Simulation summary

When rhombohedral SnSe [R3m] is calculated with r2SCAN+rVV10, the unit cell volume (hexagonal axes, Z = 3) is 162.1 Å³ and the volume per atom is 27.02 Å³.
We ran DFT (r2SCAN) on orthorhombic Nb2WMo2 [Fmm2] and found that its cell volume is 331.5 Å³ and its number of formula units Z is 4.
When monoclinic Pb4Hg2S3Se3 [C2/m] is calculated with MACE-MPA-0 (machine-learned potential), the cell volume V is 640.7 Å³ and the number of formula units Z is 2.
When tetragonal KLiTe [P4/nmm] is calculated with WC, the conventional cell volume (6 atoms) is 176.2 Å³.